Computed values

r2SCAN meta-GGA gives rhombohedral magnesium aluminum chromium sulfide Mg2Al3CrS8 (R-3m, No. 166) a theoretical band gap of 2.3 eV. HSE06 hybrid DFT gives monoclinic Ag5Cl2F3 (C2/m, No. 12) a theoretical band gap of 1.7 eV. HSE06 hybrid DFT gives a random alloy of Bi1.917V0.083Te3 (R-3m) a theoretical band gap of 0.9 eV. HSE06 hybrid DFT predicts that Y7PtS5 (Cmcm) has a theoretical band gap of 0.0 eV.